Calculated properties

| Crystal | Case | Functional | Remark | Result |
|---|---|---|---|---|
| interstitial Fe at the SiO2/Si(001) interface, abrupt model | areal density 0.84 × 10¹⁴ cm⁻² | r²SCAN | an idealized interface; this method failed its lab check | segregation energy from bulk Si 0.17 eV; upward shift of the SiO2 band edges relative to silicon caused by the dopant -0.04 eV |
| SiO2/Si(110):Cu_i, graded interface | areal density 0.8 × 10¹⁴ cm⁻² | r²SCAN | another sort of site lies lower; a nearly equal site gives another shift; an idealized interface; this method failed its lab check | segregation energy from bulk Si -0.06 eV |
| C-doped TiSi(111)/Si(001) interface (C on Si site) | areal density 0.56 × 10¹⁴ cm⁻² | r²SCAN | another sort of site lies lower; an idealized interface; this method failed its lab check | segregation energy from bulk Si -0.99 eV; segregation energy E_seg from the TiSi interior -1.60 eV; dopant-induced shift of the electron Schottky barrier 0.01 eV |